Computed values

1. Ni2ScLaSi4 (No. 38): DFT-r2SCAN mean ε2 over 800–2500 nm (interband only, no Drude term) 23
2. Ca2K3F7 (No. 139): TM (remark: doubtful: it includes the strain energy of another functional's geometry) formation energy -3.4 eV/atom
3. AgPt3B (No. 166): DFT-r2SCAN shortest Pt–B distance 2.16 Å, shortest Ag–Ag distance 2.81 Å
4. ScMn6Sn4Ge2 (Amm2): DFT-r2SCAN absolute local spin moment on Ge including SOC 0.12 μB
5. ordered Ba0.25Ca0.75MgPH (No. 107): PET-OMAD-S (machine-learned potential) elastic modulus C44 26.69 GPa, Poisson's ratio νH in the Hill approximation 0.237, polycrystalline longitudinal elastic wave velocity vl 5.322 km s⁻¹, shear sound speed (polycrystalline) 3.125 km s⁻¹, Debye characteristic temperature from elastic data 393.8 K
6. In3Cu2Ca3 (No. 12): DFT-r2SCAN cell volume per atom 24 Å3/atom
7. CuFeSc2 (No. 225): DFT-r2SCAN interband imaginary permittivity ε″ at 0.5 eV 30, interband imaginary permittivity ε″ at 0.75 eV 35, interband imaginary permittivity ε″ at 1 eV 47, interband imaginary permittivity ε″ at 1.25 eV 38, interband imaginary permittivity ε″ at 1.5 eV 28, interband imaginary permittivity ε″ at 2 eV 16
8. OsSbTe (P21): r2SCAN+rVV10 cell volume per atom 22 Å3/atom
9. AlNa2Br5 (No. 63): r2SCAN+rVV10 cell volume per atom 30 Å3/atom
10. GaTi3C (No. 221): vdW-DF cell volume per atom 15 Å3/atom
11. VCu2CsBr8 (No. 12): r2SCAN+rVV10 computed bandgap 0.0 eV
12. MgCr2O4 (Cmcm): DFT-HSE06 largest magnitude of the magnetisation integrated over one Cr-centred atomic sphere 2.41 μB; vs lab value: MgCr2O4 (phase not stated): ordered moment 2.63 μB (for Cr, 4.2 K)